Simulation summary

CoFe5 (Amm2)
functional: DFT (PBEsol)
remark: doubtful
magnetic moment: 0.43 μB per formula unit